DFT results

r2SCAN shifted to the HSE06 gap predicts that CeO₈Sc₂W (Cmmm) has a refractive index along the a axis at 589 nm of 2.32, a RI at 589 nm (along b) of 2.10 and a n (E ∥ c, λ = 589 nm) of 2.28. r2SCAN+U shifted to the HSE06 gap predicts that Li₂NiO₈W₂ (P-1) has a n (λ = 589 nm, E at 33° to c) of 2.12, a refractive index n at 30° from [100] (λ = 589 nm) of 2.20 and a refractive index for 589 nm light polarised at an angle of 57° to the b-axis of 2.26. r2SCAN shifted to the HSE06 gap predicts that FeH₈Mg₂Na₂ (Pbam) has a refractive index along the a axis at 589 nm of 1.79, a RI at 589 nm (along b) of 1.85 and a n (E ∥ c, λ = 589 nm) of 1.89. r2SCAN shifted to the HSE06 gap gives Mg2C3 (C2/m) a RI at 589 nm (along b) of 2.26, a refractive index n at 25° from [100] (λ = 589 nm) of 2.40 and a n (λ = 589 nm, E at 39° to c) of 3.66. r2SCAN shifted to the HSE06 gap + SOC gives LaAu3(CN)6·3H2O (P63/mcm) an index of refraction at 589 nm for light polarized perpendicular to the c-axis of 2.61 and a n (E ∥ c, λ = 589 nm) of 2.14. r2SCAN+rVV10 shifted to the HSE06 gap gives CaHIO (C2/m) a n (λ = 589 nm, E at 10° to c) of 1.91, a RI at 589 nm (along b) of 1.92 and a refractive index n at 29° from [100] (λ = 589 nm) of 1.94. r2SCAN shifted to the HSE06 gap predicts that KLi₃Pa₂S₆ (C2/m) has a n (λ = 589 nm, E at 34° to c) of 2.21, a refractive index n at 43° from [100] (λ = 589 nm) of 2.63 and a RI at 589 nm (along b) of 3.09. r2SCAN+rVV10 shifted to the HSE06 gap gives LaAgSn2Te4 (P2/m) a n (λ = 589 nm, E at 50° to c) of 5.14, a RI at 589 nm (along b) of 5.01 and a refractive index n at 30° from [100] (λ = 589 nm) of 5.57. r2SCAN+rVV10 shifted to the HSE06 gap gives Cl₈CsRb₂Tc (P2/m) a refractive index along the a axis at 589 nm of 1.39, a RI at 589 nm (along b) of 1.87 and a RI (λ = 589 nm, ⊥ ab plane) of 1.87. r2SCAN+rVV10 shifted to the HSE06 gap gives K2SbBr5 (C2) a refractive index n at 13° from [100] (λ = 589 nm) of 1.99, a n (λ = 589 nm, E at 19° to c) of 2.01 and a RI at 589 nm (along b) of 2.22. r2SCAN+U shifted to the HSE06 gap predicts that Al₁₈Ca₃CrO₄₈SiY₉ (P1) has a n (λ = 589 nm, E at 53° to c) of 1.94, a refractive index for 589 nm light polarised at an angle of 13° to the b-axis of 2.01 and a n (λ = 589 nm, E at 37° to c) of 2.13. r2SCAN shifted to the HSE06 gap predicts that Bi₅O₁₂Ru₂ (C2/m) has a n (λ = 589 nm, E at 20° to c) of 2.78, a refractive index n at 34° from [100] (λ = 589 nm) of 3.91 and a refractive index for 589 nm light polarised at an angle of 16° to the b-axis of 4.37.